According to Boltzmann equation in r²SCAN+rVV10, rhombohedral InZnAsTe [R3m, rhombohedral] has a κ$_L$,max/κ$_L$,min at 300 K (r2SCAN, BTE) of 1.24, a smallest principal value of the lattice thermal conductivity tensor at 300 K from the Boltzmann transport equation with r²SCAN of 10.56 W m-1 K-1, a mean fractional phonon linewidth ⟨Γ/ω⟩ at T = 300 K from vdW-corrected r²SCAN of 1.6 % and a direction-averaged lattice contribution to the thermal conductivity at 300 K from Boltzmann transport theory at the r2SCAN level of 12.28 W m-1 K-1.

According to Boltzmann equation in r²SCAN, orthorhombic GaLa$_3$Te$_2$ [Fddd, orthorhombic] (remark: without scattering by electrons; metallic, and in good metals electrons carry most of the heat; the lattice part leaves out scattering by electrons, so may be too high) has a κ$_L$,max/κ$_L$,min at 300 K (r2SCAN, BTE) of 1.23, a smallest principal value of the lattice thermal conductivity tensor at 300 K from the Boltzmann transport equation with r²SCAN of 7.47 W m-1 K-1 and a directionally averaged lattice contribution to the thermal conductivity at 300 K (DFT, r2SCAN) of 8.48 W m-1 K-1.